low-temperature monoclinic barium bismuthate [P2<sub>1</sub>/c] by MACE-MPA-0 (machine-learned potential) -> cell volume 343.8 Å³, number of formula units Z 4
GaBO2S [Ima2] by PET-MAD-S 1.6 (machine-learned potential) -> cell volume (20 atoms) 267.1 Å³
WScC<sub>2</sub> [R-3m] by PBE -> cell volume (hexagonal axes) 133.9 Å³, number of formula units Z 3
Ta<sub>2</sub>La<sub>5</sub>O<sub>12</sub> [C2/m] by HSE06 -> cell volume 589.0 Å³, number of formula units Z 2, volume per atom 15.50 Å³
Hf<sub>2</sub>CeSrO<sub>7</sub> [Imma] by r2SCAN -> cell volume 604.1 Å³, number of formula units Z 4
Ni3Pt [R-3m] by r2SCAN -> cell volume (hexagonal axes) 429.1 Å³, number of atoms in the cell 36
MoGeSi [Cmmm] by PET-MAD-S 1.6 (machine-learned potential) -> cell volume 169.6 Å³, number of atoms in the cell 12
HfPb<sub>2</sub>O<sub>4</sub> [I4/mmm] by vdW-DF3-opt2 -> cell volume 217.4 Å³, number of atoms in the cell 14
manganese mononitride [Pmn2<sub>1</sub>] by PBEsol -> cell volume (Z = 4) 76.00 Å³
Rh2O3 [Immm] by r2SCAN -> cell volume (10 atoms) 114.1 Å³, volume per atom 11.41 Å³
Zr<sub>4</sub>GeCdC<sub>2</sub> [P-6m2] by PET-MAD-S 1.6 (machine-learned potential) -> cell volume 139.7 Å³, number of atoms in the cell 8, volume per atom 17.46 Å³
Ga<sub>2</sub>GeSe [I-42d] by r2SCAN -> cell volume (16 atoms) 380.1 Å³, volume per atom 23.75 Å³